First-principles data

Calculations on monoclinic AlVMnB2 [C2/m, #12] with DFT-r2SCAN yield a unit cell volume of 189.0 Å³ and a number of atoms in the cell of 20.
Calculations on Pb2TeS [R-3m] with DFT-r2SCAN yield a unit cell volume (hexagonal axes, 12 atoms) of 366.1 Å³ and a volume per atom of 30.51 Å³.
With DFT-PBEsol, we obtain for tetragonal Al3In3LuMg [P-4m2, #115] a unit cell volume (Z = 1) of 164.0 Å³.
Calculations on monoclinic GaFe5Ge2 [P2/c, #13] with DFT-r2SCAN yield a unit cell volume (16 atoms) of 201.3 Å³ and a volume per atom of 12.58 Å³.
Calculations on rhombohedral Zr2LiN2Cl2 [R-3m, #166] with rev-vdW-DF2 yield a unit cell volume (hexagonal axes, 21 atoms) of 336.6 Å³ and a volume per atom of 16.03 Å³.
Calculations on RbKSc2S4 [P-6m2] with PET-MAD-S 1.6+D3(BJ) (machine-learned potential) yield a unit cell volume of 185.6 Å³ and a number of atoms in the cell of 8.
Calculations on B19 PtTi [Pmma, #51] with DFT-r2SCAN yield a unit cell volume of 61.67 Å³ and a number of formula units Z of 2.
With DFT-PBEsol, we obtain for monoclinic Pb2AgLiS3 [Cm, #8] a unit cell volume of 319.3 Å³ and a number of formula units Z of 2.
With DFT-r2SCAN, we obtain for orthorhombic Pt7Sc [Cmmm, #65] a unit cell volume of 745.0 Å³ and a number of formula units Z of 6.
Calculations on C2H12F5N6Sb [C2/m] with r2SCAN+rVV10 yield a unit cell volume (104 atoms) of 1044 Å³.
With DFT-PBEsol, we obtain for tetragonal Zn2Ni9Nb [P4/mmm, #123] a unit cell volume (Z = 1) of 134.8 Å³.
With DFT-r2SCAN, we obtain for monoclinic In3MnZr [P2/m, #10] (remark: not the ground state) a unit cell volume (Z = 2) of 211.9 Å³ and a volume per atom of 21.19 Å³.
With HSE06+D3, we obtain for AlSiCN [Pmn21] a unit cell volume (Z = 2) of 80.96 Å³.
With DFT-PBE, we obtain for marcasite FeS2 [Pnnm] a unit cell volume of 81.38 Å³ and a number of atoms in the cell of 6.
With DFT-r2SCAN, we obtain for delta-titanium dihydride [Fm-3m, #225] a unit cell volume (Z = 4) of 85.51 Å³.
With DFT-r2SCAN, we obtain for rhombohedral Ni2Fr2Br3Cl3 [R-3m, #166] a unit cell volume (hexagonal axes) of 816.5 Å³, a number of formula units Z of 3 and a volume per atom of 27.22 Å³.
Calculations on Zr3Au4Ge4 [Pm] with DFT-r2SCAN yield a unit cell volume (11 atoms) of 212.3 Å³.
With r2SCAN+rVV10, we obtain for orthorhombic Sc3PS2I2 [Immm, #71] a unit cell volume of 420.5 Å³ and a number of formula units Z of 2.
Calculations on Ni3AsO4F3 [R3] with PBE+U yield a unit cell volume (hexagonal axes, 33 atoms) of 493.7 Å³.
Calculations on orthorhombic Hg2BeTe3 [Cmc2_1, #36] with DFT-PBEsol yield a unit cell volume of 707.9 Å³, a number of atoms in the cell of 24 and a volume per atom of 29.50 Å³.
With DFT-r2SCAN, we obtain for Ga4CO4 [Cmc21] a unit cell volume of 488.9 Å³, a number of atoms in the cell of 36 and a volume per atom of 13.58 Å³.
With PET-OMAD-S (machine-learned potential), we obtain for hexagonal HfSiC2 [P6_3mc, #186] a unit cell volume (8 atoms) of 104.5 Å³.
Calculations on tetragonal PdK2H2 [I4/mmm, #139] with DFT (LDA) yield a unit cell volume of 186.3 Å³ and a number of formula units Z of 2.
With r2SCAN+D3(BJ), we obtain for cubic copper(II) hexafluorozirconate a unit cell volume (32 atoms) of 514.0 Å³ and a volume per atom of 16.06 Å³.